Computed values

Formula & Symmetry & System & Functional & Bandgap from single-shot GW on top of HSE06 [eV] & G0W0/HSE06 lowest spin-allowed direct bandgap [eV] & CBM spin splitting ΔE$_{CBM}$ (G₀W₀/HSE06) [eV] & Valence band edge spin splitting (HSE06+G0W0) [eV] \\
\hline
La2CuFeO6 & R-3 & start: HSE06 & G0W0@HSE06 & 1.86 & 2.27 & 1.69 & 0.72 \\